First-principles data

* Hf2CoAs (P2_1/m, #11): r2SCAN electrons per atom (filled shells, Hf 5d) 3.1, band centre from the Fermi level (filled shells, Hf 5d) -2.37 eV, electrons per atom (filled shells, Co 3d) 7.8, band centre from the Fermi level (filled shells, Co 3d) -1.99 eV, electrons per atom (filled shells, As 4s) 1.5, band centre from the Fermi level (filled shells, As 4s) -12.27 eV
* LaPdCuGa2 (I-4m2): r2SCAN electrons per atom (filled shells, Cu 3d) 9.7, band centre from the Fermi level (filled shells, Cu 3d) -3.07 eV, electrons per atom (filled shells, Ga 4s) 1.2, band centre from the Fermi level (filled shells, Ga 4s) -6.67 eV, electrons per atom (filled shells, Ga 4p) 2.3, band centre from the Fermi level (filled shells, Ga 4p) -2.48 eV
* Sc5Ir4Ga (P4/mmm, #123): r2SCAN electrons per atom (filled shells, Sc 3d) 1.9, band centre from the Fermi level (filled shells, Sc 3d) -2.99 eV, electrons per atom (filled shells, Ir 5d) 8.1, band centre from the Fermi level (filled shells, Ir 5d) -3.25 eV, electrons per atom (filled shells, Ga 4s) 1.2, band centre from the Fermi level (filled shells, Ga 4s) -6.86 eV
* NbPd2Pt2 (C2/m): r2SCAN electrons per atom (filled shells, Nb 4d) 4.0, band centre from the Fermi level (filled shells, Nb 4d) -3.04 eV, electrons per atom (filled shells, Pd 4d) 9.2, band centre from the Fermi level (filled shells, Pd 4d) -3.06 eV, electrons per atom (filled shells, Pt 5d) 8.9, band centre from the Fermi level (filled shells, Pt 5d) -3.41 eV
* Mn3Ni4Ga (I4/mmm, #139): r2SCAN electrons per atom (filled shells, Ga 4p) 2.9, band centre from the Fermi level (filled shells, Ga 4p) -4.15 eV
* Tl3Mg2Cl7 (Cmmm, #65): r²SCAN+rVV10 electrons per atom (filled shells, Tl 6s) 1.9, band centre from the valence band top (filled shells, Tl 6s) -2.97 eV, electrons per atom (filled shells, Tl 6p) 0.7, electrons per atom (filled shells, Cl 3p) 5.6, band centre from the valence band top (filled shells, Cl 3p) -1.69 eV
* Pa2BeB10 (Pbam, #55): r2SCAN electrons per atom (filled shells, Pa 6d) 2.3, band centre from the Fermi level (filled shells, Pa 6d) -5.14 eV, electrons per atom (filled shells, Pa 5f) 1.8, band centre from the Fermi level (filled shells, Pa 5f) -1.55 eV, electrons per atom (filled shells, B 2p) 2.4, band centre from the Fermi level (filled shells, B 2p) -5.63 eV
* LaNi5Si3 (Cmcm): r2SCAN electrons per atom (filled shells, La 5d) 2.3, band centre from the Fermi level (filled shells, La 5d) -2.89 eV, electrons per atom (filled shells, La 4f) 0.2, band centre from the Fermi level (filled shells, La 4f) -1.99 eV, electrons per atom (filled shells, Ni 3d) 8.9, band centre from the Fermi level (filled shells, Ni 3d) -2.36 eV
* Sc5Pd6Ag (Immm, #71): r2SCAN electrons per atom (filled shells, Sc 3d) 1.7, band centre from the Fermi level (filled shells, Sc 3d) -2.53 eV, electrons per atom (filled shells, Pd 4d) 9.3, band centre from the Fermi level (filled shells, Pd 4d) -3.58 eV, electrons per atom (filled shells, Ag 4d) 9.8, band centre from the Fermi level (filled shells, Ag 4d) -4.88 eV
* CdAlNpO6 (P-31c, #163): r2SCAN electrons per atom (filled shells, Cd 4d) 9.9, band centre from the valence band top (filled shells, Cd 4d) -6.32 eV, electrons per atom (filled shells, Al 3p) 0.6, band centre from the valence band top (filled shells, Al 3p) -3.92 eV, electrons per atom (filled shells, Np 6d) 1.7, band centre from the valence band top (filled shells, Np 6d) -3.86 eV
* YIr4Ga6 (P-6m2): r2SCAN electrons per atom (filled shells, Y 4d) 1.9, band centre from the Fermi level (filled shells, Y 4d) -2.78 eV, electrons per atom (filled shells, Ir 5d) 8.1, band centre from the Fermi level (filled shells, Ir 5d) -2.85 eV, electrons per atom (filled shells, Ga 4s) 1.1, band centre from the Fermi level (filled shells, Ga 4s) -7.01 eV
* CaEuNCl (R3m, #160): r2SCAN electrons per atom (filled shells, Cl 3p) 5.6, band centre from the valence band top (filled shells, Cl 3p) -6.72 eV